DFT results

- 36H-SiC (P3m1): HSE06 unit cell volume 740.2 Å³, number of atoms in the cell 72
- CsZr4Ga2Sb2 (Cmmm): r2SCAN cell volume 451.3 Å³, number of atoms in the cell 18
- Bi3SbTe6 (Cm): PBE+D3(BJ) unit cell volume 658.5 Å³, number of formula units Z 2
- CuInBi (P63mc): optB88-vdW volume of the conventional unit cell (Z = 2) 150.3 Å³
- tetragonal TlSb<sub>2</sub>O<sub>4</sub>Br (P4/mmm, #123): PBEsol cell volume (Z = 1) 128.1 Å³
- triclinic C<sub>14</sub>H<sub>18</sub>Br<sub>2</sub>At<sub>2</sub>N<sub>2</sub> (P-1, #2): PET-MAD-S 1.6 (machine-learned potential) volume of the unit cell (38 atoms) 525.0 Å³, volume per atom 13.81 Å³
- orthorhombic RhIr<sub>3</sub> (Fmmm, #69): SCAN+rVV10 cell volume (Z = 4) 216.0 Å³
- orthorhombic Ga<sub>2</sub>AlN<sub>3</sub> (Imm2, #44): r2SCAN unit cell volume 132.8 Å³, number of formula units Z 2
- rhombohedral Lu<sub>3</sub>TeSe<sub>2</sub>H<sub>3</sub> (R32, #155): SCAN+rVV10 volume of the conventional unit cell (hexagonal axes) 433.1 Å³, number of formula units Z 3, volume per atom 16.04 Å³
- triclinic LiMnO<sub>2</sub> (P-1, #2): PBE unit cell volume 37.87 Å³, number of formula units Z 1, volume per atom 9.467 Å³
- orthorhombic SrN<sub>6</sub> (Fddd, #70): LDA unit cell volume (Z = 8) 776.3 Å³
- monoclinic Sc<sub>5</sub>InN<sub>6</sub> (C2/m, #12): SevenNet-l3i5 (machine-learned potential) cell volume (24 atoms) 282.6 Å³